First-principles data

[r2SCAN+rVV10] monoclinic Rb₃Nd₂DySe₆ in C2/m, No. 12 (remark: 4f levels left out): energy above the convex hull = 3 meV atom⁻¹, ρ = 5.20 g/cm³
[r2SCAN+rVV10] rhombohedral Y₃In₃USe₈ in R-3m, No. 166: energy above the convex hull = 58 meV atom⁻¹, cohesive energy of the solid = 4.73 eV per atom, ρ = 5.49 g/cm³, ΔHf (incl. SOC) = -1.484 eV per atom
[r2SCAN+U] tetragonal Li₆FeBr₈ in I4/mmm, No. 139: energy above the convex hull = 5 meV atom⁻¹, ρ = 3.72 g/cm³
[r2SCAN meta-GGA] cubic SrHfF₆ in Fm-3m, No. 225: energy above the convex hull = 51 meV atom⁻¹, cohesive energy of the solid = 5.81 eV per atom, ρ = 3.66 g/cm³, ΔHf (incl. SOC) = -4.130 eV per atom
[r2SCAN meta-GGA] tetragonal Ba₂Fe₂OSe₂F₂ in I4/mmm, No. 139: energy above the convex hull = 31 meV atom⁻¹, cohesive energy of the solid = 4.88 eV per atom, ρ = 5.78 g/cm³
[r2SCAN meta-GGA] Mg2InTaO6 in R3: energy above the convex hull = 21 meV atom⁻¹, cohesive energy of the solid = 5.85 eV per atom, ρ = 6.53 g/cm³, ΔHf (incl. SOC) = -2.763 eV per atom
[r2SCAN+U] monoclinic Fe₁₀O₉F₁₁ in Pm, No. 6: energy above the convex hull = 25 meV atom⁻¹, ρ = 4.53 g/cm³
[r2SCAN meta-GGA] monoclinic KCu₃P₃O₈F₆ in C2/c, No. 15: energy above the convex hull = 22 meV atom⁻¹, cohesive energy of the solid = 4.58 eV per atom, ρ = 3.41 g/cm³
[r2SCAN meta-GGA] α-Ga4GeO8 in C2/m: energy above the convex hull = 1 meV atom⁻¹, cohesive energy of the solid = 4.94 eV per atom, ρ = 5.65 g/cm³
[r2SCAN meta-GGA] rhombohedral CsLiGa₂H₈ in R-3, No. 148: energy above the convex hull = 12 meV atom⁻¹, cohesive energy of the solid = 2.43 eV per atom, ρ = 2.61 g/cm³
[r2SCAN+rVV10] tetragonal CsAuSe₂ in P4/mbm, No. 127: energy above the convex hull = 0.0 meV atom⁻¹, cohesive energy of the solid = 3.21 eV per atom, ρ = 6.41 g/cm³, ΔHf (incl. SOC) = -0.721 eV per atom
[r2SCAN meta-GGA] monoclinic CdHf(PO₄)₂ in C2/m, No. 12: energy above the convex hull = 27 meV atom⁻¹, cohesive energy of the solid = 5.72 eV per atom, ρ = 5.13 g/cm³, ΔHf (incl. SOC) = -2.645 eV per atom
[r2SCAN+rVV10] trigonal Ba₃PoSe₂ in P-3m1, No. 164: energy above the convex hull = 18 meV atom⁻¹, cohesive energy of the solid = 4.62 eV per atom, ρ = 5.52 g/cm³, ΔHf (incl. SOC) = -2.167 eV per atom
[r2SCAN+rVV10] monoclinic manganese bismuth telluride (Bi₂MnTe₄) in C2/m, No. 12: energy above the convex hull = 25 meV atom⁻¹, cohesive energy of the solid = 2.98 eV per atom, ρ = 7.25 g/cm³, ΔHf (incl. SOC) = -0.272 eV per atom
[r2SCAN+U] triclinic Ba₂Co(AsO₄)₂ in P-1, No. 2: energy above the convex hull = 37 meV atom⁻¹, ρ = 4.74 g/cm³
[r2SCAN meta-GGA] orthorhombic RbPbRhF₆ in Imma, No. 74: energy above the convex hull = 33 meV atom⁻¹, cohesive energy of the solid = 3.94 eV per atom, ρ = 5.43 g/cm³, ΔHf (incl. SOC) = -2.316 eV per atom